* Sr2Ge3O8 (space group C2/m), interstitial germanium (Ge(i)): HSE06 (0/1+) donor level above the valence band 3.54 eV, (0/1+) donor level below the conduction band 1.12 eV, (2-/0) transition level above the valence band 3.96 eV, (2-/0) transition level below the conduction band 0.71 eV
* vaterite calcium carbonate (Cc model), (100) surface: r2SCAN γ_surf 0.79 J/m² [expt.: CaCO3 (R-3c): surface energy 0.23 J/m² (single crystal, 298 K)]
* Y3SbO3 (space group C2/m): r2SCAN electric field gradient V_zz at Sb 3.47 ×10²¹ V/m², asymmetry parameter of the electric field gradient at Sb 0.22, magnitude of the Sb quadrupole coupling constant 45.5 MHz, highest Sb NQR frequency 13.5 MHz
* BaFeOsO6 (space group P312): HSE06 highest Fe on-site moment magnitude within atom-centered spheres 4.00 μ_B, highest Os on-site moment magnitude within atom-centered spheres 0.43 μ_B
* La2Pt4Ga3P (space group P-4m2): r2SCAN (remark: metallic, and in good metals electrons carry most of the heat) K/μ 7.24, P-wave velocity V_P 3.72 km s⁻¹, transverse wave speed c_T 1.27 km s⁻¹, mean acoustic wave velocity 1.44 km s⁻¹, T_D 161 K, minimum lattice contribution to the thermal conductivity 0.49 W m⁻¹ K⁻¹
* ZnInVF6 (space group C2): r²SCAN+U elastic tensor component C44 9.8 GPa, elastic tensor component C55 10.0 GPa, elastic tensor component C66 13.8 GPa, elastic tensor component C15 3.6 GPa, elastic tensor component C25 -4.1 GPa, elastic tensor component C35 -0.4 GPa
* ordered Cd0.5Zn0.5Te (space group P-4m2), tellurium antisite on the zinc site (Te(Zn)): r²SCAN+rVV10 with HSE06 band edges (remark: further charges may be stable) ZPL (h⁺ capture at q = -2) 1.21 eV, Franck–Condon shift for hole capture at charge -2 0.30 eV, average phonon energy ⟨ħω⟩ for hole trapping at a defect of charge -2 12 meV, lower limit of the Huang-Rhys parameter for hole capture at q = -2 24.6, crossing-point barrier for nonradiative multiphonon hole capture by the center in charge state -2 0.68 eV, E_em (radiative h⁺ capture, initial charge -2) 0.91 eV
* La4MgAg3 (space group Pmmm): r2SCAN lanthanum 5d occupation number per atom 2.4, centroid of the occupied La 5d PDOS (E_F = 0) -1.48 eV, lanthanum 4f occupation number per atom 0.1, centroid of the occupied La 4f PDOS (E_F = 0) -1.23 eV, silver 4d occupation number per atom 9.7, centroid of the occupied Ag 4d PDOS (E_F = 0) -5.00 eV
* CuScHfSe4 (space group Imma), nitrogen replacing selenium (N(Se)), site 8h at 0 0.01 0.25: HSE06 (1-/0) acceptor level above the valence band 0.00 eV, (1-/0) acceptor level below the conduction band 0.59 eV
* AgPtAuF6 (space group P-31c): HSE06 computed band gap E_g 2.68 eV
* La3B2N4 (space group Immm), (101) surface: r2SCAN electron work function 2.41 eV
* Sr3InP3 (space group Pnma): r²SCAN+rVV10 and r²SCAN frequency of the most intense IR-active phonon 222 cm-1, highest infrared intensity among the vibrational modes 658 km/mol, total infrared absorption intensity 3420 km/mol, max. polar LO freq. 317 cm-1
* CoNi2 (space group I4_1/amd): r2SCAN partial DOS of Co 3d states at E_F per eV and Co atom 0.95, partial DOS of Ni 3d states at E_F per eV and Ni atom 0.57
* Sn2PtS5Se, neutral tin vacancy (V(Sn)) (next to 6 S) in a sheet, 27-atom cell, from the pure elements: HSE06 defect formation energy 4.97 eV
* BaFe4InO7 (space group P21): r²SCAN+U mean atomic volume 13.4 Å3/atom
* cubic ScAl3(100) deposited on SiC(110) [F-43m]: r²SCAN+rVV10 (remark: this method failed a lab check: work of separation) interface separation energy 2.77 J/m²
* FeZrF6 (space group Immm): HSE06 highest Fe on-site moment magnitude within atom-centered spheres 3.51 μ_B
* Fe7Co2 (space group P-3m1), (01-11) surface: r2SCAN γ_surf 2.78 J/m²
* YAlSe3 (space group Pm): r²SCAN+rVV10 percent change in lattice parameter a per 1% change in volume 0.52, percent change in lattice parameter b per 1% change in volume 0.21, relative change in cell parameter c (%) for a relative volume change of 1% 0.36
* Cu2MgSiS4 (space group Pmn2_1): SCAN ΔH_f -0.85 eV/atom
* BaAlNbO5 (space group C2/c), fluorine replacing oxygen (F(O)), site 8f at 0.2 0.43 0.9: HSE06 (remark: further charges may be stable) (0/1+) donor level above the valence band 4.02 eV, (0/1+) donor level below the conduction band 0.46 eV
* Er2OS2 (space group P2_1/c): r2SCAN average ħω_LO 44 meV
* Bi2Cu4S5 (space group R-3m): HSE06 computed band gap in the presence of spin-orbit coupling 0.00 eV
* Pb2(OH)2BrCl (space group Cm): r²SCAN shifted to the HSE06 gap n(589 nm, E ⊥ ab) 2.08, refractive index n along [010] at λ = 589 nm 2.18, refractive index for 589 nm light polarised parallel to the a-axis 2.31